Computed values

Task: estimate the r2SCAN+rVV10 result for Hg5I2 (C2/m).
Answer: average electron effective mass 0.10 mₑ

Task: estimate the r2SCAN+U result for VMgNaCl6 (P-31c).
Answer: Weiss constant θ 0.42 K

Task: estimate the r2SCAN result for Rh2Ge3 (C2/m) (remark: metallic, and in good metals electrons carry most of the heat).
Answer: bulk-to-shear modulus ratio 2.25, longitudinal sound velocity vL 5.07 km/s, shear sound velocity 2.68 km/s, average sound velocity 3.00 km/s, ΘD 353 K and κph,min 0.91 W/(m·K)

Q: What does r2SCAN give for InZn4Ni5 (P4/mmm)?
A: The width of the hyperbolic frequency range is 0.00 eV and the average interband dielectric loss factor ε″ over the 800–2500 nm band is 24.

Task: estimate the HSE06 result for MgCuNaSe2 (P2/c).
Answer: computed VBM–CBM gap 3.11 eV

Task: estimate the r2SCAN result for Cu2TaHfSi4 (P4mm).
Answer: lightness in the CIE L*a*b* color space 79, colour parameter a* 3, b* 4 and CIELAB chroma 5

Q: What does r2SCAN give for a Pt8Na(111) slab (C2/m)?
A: The γ_surf is 1.47 J/m^2.

Q: What does r2SCAN give for Cu7Ag (Fm-3m)?
A: The Im ε_inter at ħω = 0.5 eV is 7.3, the Im ε_inter at ħω = 0.75 eV is 2.0, the Im ε_inter at ħω = 1 eV is 0.77, the Im ε_inter at ħω = 1.25 eV is 0.35, the Im ε_inter at ħω = 1.5 eV is 0.24 and the Im ε_inter at ħω = 2 eV is 6.9.

Task: estimate the r2SCAN result for Sc12Ni6Sn (Im-3).
Answer: Ni quadrupolar coupling magnitude 30.4 MHz, highest Ni NQR frequency 16.9 MHz and tin electric field gradient (Vzz) 0.00 ×10²¹ V/m²

Q: What does r2SCAN give for Co2MnCr (P4/mmm)?
A: The average interband dielectric loss factor ε″ over the 800–2500 nm band is 24.

Task: estimate the r2SCAN result for Au4Hf3Ge2 (P-62m).
Answer: Hf 5d projected DOS at the Fermi level (states/eV per Hf atom) 0.53, Au 5d projected DOS at the Fermi level (states/eV per Au atom) 0.058, Ge 4s projected DOS at the Fermi level (states/eV per Ge atom) 0.004 and Ge 4p projected DOS at the Fermi level (states/eV per Ge atom) 0.095

Task: estimate the r2SCAN result for BiMg2RhO6 (R3).
Answer: largest longitudinal piezoelectric stress constant 0.43 C/m², largest longitudinal piezoelectric charge coefficient 1.6 pC/N, maximum shear piezoelectric coefficient d 2.6 pC/N, hydrostatic d coefficient magnitude 2.6 pC/N, longitudinal g_max 10.0 mV m/N and highest electromechanical coupling constant K² (thickness mode) 0.4 %

Q: What does r2SCAN give for P on Si's site in amorphous Al2SiO5 (mean over sites, Fermi level at the valence band's top, against black P and Si) (remark: the same calculation in HSE06 failed its lab check; a learned potential made the glass)?
A: The formation energy in charge state +1 is 0.20 eV, the formation energy in charge state 0 is 4.13 eV and the formation energy in charge state -1 is 6.50 eV.

Q: What does r2SCAN+rVV10 give for RuO2(110) [P4_2/mnm]/Cu2HgSiSe4(010) [Pmn2_1] (remark: this method failed a lab check: work of separation)?
A: The interfacial work of separation is 1.00 J/m^2.

Task: estimate the SevenNet-l3i5 (machine-learned potential) result for PdPtZr2 (Pmn2_1).
Answer: mean atomic volume 19.3 Å^3/atom

Q: What does r2SCAN give for SnZr3O8 (P-43m)?
A: The conduction-band Fröhlich electron–phonon coupling constant is 3.35, the electron-polaron binding energy Eb is 238 meV, the electron polaron mass is 3.7 mₑ, the hole Fröhlich coupling constant is 5.30, the hole polaron binding energy is 389 meV and the effective LO phonon energy ħω_LO is 68 meV.

Q: What does r2SCAN+rVV10 give for In5AgS8 (C2)?
A: The bulk modulus K is 35 GPa.

Task: estimate the r2SCAN+U result for CuFe2V3O12 (P-1).
Answer: largest atom-resolved magnetic moment 3.94 μ_B, saturation magnetization 0.00 T and energy advantage of parallel spin alignment over the best alternative arrangement -11 meV per magnetic atom

Q: What does r2SCAN give for La3Ga4Al2 (C2/m)?
A: The volume-specific absorption cross-section σ_abs/V of a small sphere in H₂O (400–700 nm) is 14 μm²/μm³ and the volume-specific absorption cross-section σ_abs/V of a small sphere in H₂O (700–1350 nm) is 5.1 μm²/μm³.

Q: What does DD-RSH-CAM give for N_O in Sc2Pr2BaO7 (P4_2/mnm) (on the 8j site with fractional coordinates 0.31, 0.31, 0.29) (remark: 4f levels left out)?
A: The (3+/2+) defect level above the top of the valence band is 2.05 eV, the (3+/2+) defect level below the bottom of the conduction band is 4.35 eV, the (0/−) defect level above the top of the valence band is 3.04 eV and the (0/−) defect level below the bottom of the conduction band is 3.36 eV.

Task: estimate the r2SCAN+rVV10 shifted to the HSE06 gap result for MgH2P2O6·4H2O (P-1).
Answer: static refractive index n(0) 1.55, optical dielectric constant 2.39, n(589 nm) 1.56, birefringence Δn at long wavelengths 0.046, double refraction for 589 nm light 0.047 and Abbe number (νd) 69

Q: What does r2SCAN give for Al2GaCuSc4 (R-3m)?
A: The reflectivity for light of wavelength 450 nm is 48 %, the reflectivity for light of wavelength 550 nm is 54 %, the reflectivity for light of wavelength 633 nm is 56 % and the reflectivity for light of wavelength 650 nm is 56 %.

Q: What does r2SCAN+U+rVV10 give for O1-CoO2 (P-3m1)?
A: The bulk-to-shear modulus ratio is 1.78, the longitudinal sound velocity vL is 5.17 km/s, the shear sound velocity is 2.93 km/s, the average sound velocity is 3.26 km/s, the ΘD is 453 K and the κph,min is 1.3 W/(m·K).

Task: estimate the r2SCAN result for W3VB4 (Pmm2).
Answer: volume-specific absorption cross-section σ_abs/V of a small sphere in H₂O (400–700 nm) 15 μm²/μm³ and volume-specific absorption cross-section σ_abs/V of a small sphere in H₂O (700–1350 nm) 4.4 μm²/μm³